Simulation summary

Crystal & Space group & Method & Convex hull distance ΔE$_{hull}$ [meV per atom] & Crystal binding energy relative to isolated atoms [eV atom⁻¹] & Density of states at the Fermi level [per eV per atom] & Band value of the electronic specific heat coefficient [mJ/(mol K²)] & D$_{calc}$ [g cm⁻³] \\
\hline
CaMgZn2Ga2 & P-3m1 & r2SCAN meta-GGA & 44 & 2.41 & 0.29 & 4.08 & 4.82 \\
AlCoZr$_4$ & P4/mcc, #124 & r2SCAN meta-GGA & 72 & 5.42 & 1.10 & 15.48 & 6.31 \\